Computed values

r²SCAN predicts that Zr4CoAg [P4/mmm, No. 123] has a volume of the unit cell (6 atoms) of 119.9 Å³.
PBEsol predicts that Sn2LaTaO6 [C2/m, No. 12] has a cell volume of 306.6 Å³ and a number of formula units Z of 2.
r²SCAN gives Ca3TiO5 [R-3m, No. 166] a unit cell volume (hexagonal axes, 216 atoms) of 2944 Å³.
LAK gives YHg [Pm-3m, No. 221] a unit-cell volume of 53.63 Å³ and a number of formula units Z of 1.
PET-MAD-S 1.6 (machine-learned potential) gives Ta4Mo2C5 [C2, No. 5] a unit-cell volume (22 atoms) of 258.8 Å³.
LDA gives SnPbS2 [P4/mmm, No. 123] a unit cell volume of 96.35 Å³ and a number of formula units Z of 1.
r²SCAN gives SrHg3Bi [P1, No. 1] a unit cell volume (10 atoms) of 298.1 Å³.
PET-OMat-S (machine-learned potential) gives V2Fe3Al [P4/mmm, No. 123] a unit-cell volume (Z = 1) of 70.62 Å³ and a volume per atom of 11.77 Å³.
r²SCAN predicts that Sc10C5Sb4HF [P3m1, No. 156] has a unit-cell volume of 344.8 Å³ and a number of atoms in the cell of 21.
HSE06+D3(BJ) predicts that antimony triselenide (Sb2Se3) [P-3m1, No. 164] has a volume of the conventional unit cell of 129.5 Å³ and a number of atoms in the cell of 5.
r²SCAN predicts that Ta5GaB2 [I4/mcm, No. 140] has a volume of the conventional unit cell (32 atoms) of 456.3 Å³.
MACE-MPA-0 (machine-learned potential) gives Zn3PbTe4 [P63mc] a cell volume V of 547.5 Å³ and a number of formula units Z of 2.